| Formula | Symmetry | Method | Colour CIELAB (L*) | Colour CIELAB (a*) | Colour CIELAB (b*) | Colour CIELAB (C*) |
|---|---|---|---|---|---|---|
| CsBa2Mn2H11 | I4/mmm | r²SCAN | 48 | -13 | 19 | 23 |